DFT results

Ta$_{2}$Ge in I4/mmm | DFT (PBEsol) | volume of the unit cell: 100.3 Å³ | number of atoms in the cell: 6
Sn3SeS2 in P3 | r2SCAN meta-GGA | unit cell volume: 687.4 Å³ | number of formula units Z: 4